HSE06 run on orthorhombic LiAuTe in Cmcm, No. 63 finished: unit-cell volume (12 atoms) = 333.8 Å³
PBEsol run on monoclinic Co6Cu in C2/m, No. 12 finished: unit cell volume (Z = 2) = 148.7 Å³
PBEsol run on monoclinic Co3Ni2O8 in C2/m, No. 12 finished: conventional cell volume (26 atoms) = 235.8 Å³
HSE06 run on orthorhombic In11VMo12O48 in Cmmm, No. 65 finished: conventional cell volume = 1701 Å³, number of formula units Z = 2
PBEsol run on trigonal Bi2AsTe3 in P-3m1, No. 164 finished: volume of the conventional unit cell = 179.8 Å³, number of formula units Z = 1
r2SCAN run on RhCo3Ag3Pt in P-4m2 finished: unit cell volume (Z = 1) = 116.0 Å³, volume per atom = 14.50 Å³
LAK run on tetragonal NaLaZr2O6 in I-42m, No. 121 finished: unit cell volume (Z = 2) = 277.5 Å³
PBE run on NiSi2 in Fm-3m finished: conventional cell volume (12 atoms) = 161.6 Å³, volume per atom = 13.46 Å³
r2SCAN+rVV10 run on monoclinic C7H14O6 in C2, No. 5 finished: unit cell volume (Z = 4) = 817.6 Å³
MACE-MPA-0 (machine-learned potential) run on trigonal Pb3SnCd2Se6 in P-3m1, No. 164 finished: cell volume = 657.9 Å³, number of atoms in the cell = 24, volume per atom = 27.41 Å³
r2SCAN run on tetragonal MgHfRh4Zn2 in I4mm, No. 107 finished: cell volume (Z = 4) = 464.1 Å³
HSE06 run on rhombohedral Sr2ScBiO6 in R-3, No. 148 finished: unit cell volume (hexagonal axes, 30 atoms) = 414.0 Å³, volume per atom = 13.80 Å³